Simulation summary

LaMg2Ga2 [I4/mmm]; r2SCAN; conventional cell volume: 229.0 Å³; number of atoms in the cell: 10
Ge3MoN3 [P-1]; r2SCAN; cell volume V (56 atoms): 770.6 Å³
anatase hafnium oxide [I4_1/amd]; HSE06; unit cell volume (12 atoms): 168.5 Å³; volume per atom: 14.04 Å³
SnTi2Te6 [P-31m]; LDA; volume of the conventional unit cell (9 atoms): 243.2 Å³
Na2Y2B2TeO10 [P2_1/c]; r2SCAN; cell volume: 410.0 Å³; number of atoms in the cell: 34
Pt2ZnB [Imma]; HSE06; unit cell volume (16 atoms): 225.1 Å³
Mo3AlNi2 [P3m1]; PBEsol; cell volume (Z = 1): 82.37 Å³; volume per atom: 13.73 Å³
IrCuAl [F-43m]; PET-OMat-S (machine-learned potential); unit-cell volume (Z = 4): 184.0 Å³; volume per atom: 15.33 Å³
AlIn4As2Sb3 [Cm]; PET-MAD-S 1.6+D3(BJ) (machine-learned potential); unit-cell volume: 611.2 Å³; number of formula units Z: 2
K2MgMn4Sn3 [I4/mmm]; PBE; conventional cell volume (Z = 2): 496.4 Å³; volume per atom: 24.82 Å³
lead chloride [P4_2/mnm]; SevenNet-0 (machine-learned potential); unit-cell volume: 208.0 Å³; number of atoms in the cell: 6
PdAuNiIn [Pmmm]; TPSS; unit cell volume (Z = 1): 62.34 Å³
C5H3Cl2HgI2N [C2/c]; LDA; unit cell volume: 2001 Å³; number of atoms in the cell: 112
NbLi7 [Fm-3m]; WC; cell volume V: 577.1 Å³; number of atoms in the cell: 32; volume per atom: 18.03 Å³
Cd4ZnSe2Te3 [Imm2]; PBEsol; cell volume: 607.9 Å³; number of formula units Z: 2
Sn3HfTi2O9 [P4mm]; SevenNet-0 (machine-learned potential); volume of the conventional unit cell: 209.0 Å³; number of atoms in the cell: 15
diamond cubic silicon [Fd-3m]; PET-OMat-S (machine-learned potential); cell volume V (8 atoms): 163.4 Å³
Fe2RuTe3Se3 [Pmn2_1]; r²SCAN+rVV10; cell volume (Z = 2): 346.7 Å³
Rh11Co4Zn [P2/m]; PBE; volume of the unit cell (16 atoms): 235.0 Å³
AlMoCo4 [F-43m]; PBEsol; unit-cell volume: 276.8 Å³; number of atoms in the cell: 24
Na2CoSnI6 [R3]; MACE-MPA-0 (machine-learned potential); unit cell volume (hexagonal axes, 30 atoms): 1100 Å³; volume per atom: 36.66 Å³
C12H30I4N2 [C2/m]; WC (remark: doubtful: it relaxed to a cell whose proportions differ from the given one's by over 8%); unit-cell volume: 1141 Å³; number of atoms in the cell: 96; volume per atom: 11.89 Å³
Li5Ti10VO20 [I-4]; r2SCAN; volume of the conventional unit cell (Z = 2): 691.9 Å³; volume per atom: 9.610 Å³
CdAlSbTe [Pmn2_1]; HSE06; volume of the conventional unit cell: 256.0 Å³; number of atoms in the cell: 8
Hg2SeTe [P3m1]; PBE+D3(BJ); unit-cell volume: 130.5 Å³; number of formula units Z: 1; volume per atom: 32.63 Å³
hexagonal NiSe [P63/mmc]; PBEsol; volume of the unit cell (Z = 2): 58.86 Å³; volume per atom: 14.72 Å³
CaSnTeO6 [P312]; TPSS; volume of the conventional unit cell (9 atoms): 124.4 Å³; volume per atom: 13.82 Å³
HfGe2Si3N8 [Pm]; PBEsol; unit cell volume (Z = 1): 167.6 Å³; volume per atom: 11.97 Å³
wurtzite HgS [P63mc]; PET-OMAD-S (machine-learned potential); conventional cell volume: 101.3 Å³; number of atoms in the cell: 4
orthorhombic manganese phosphide [Pnma]; r2SCAN; unit cell volume: 98.72 Å³; number of atoms in the cell: 8
BaPtZnIn [R3m]; PET-OMAD-S (machine-learned potential); cell volume (hexagonal axes): 308.9 Å³; number of atoms in the cell: 12
C15H19CuN3O2 [P-1]; r²SCAN+rVV10; volume of the conventional unit cell (80 atoms): 677.6 Å³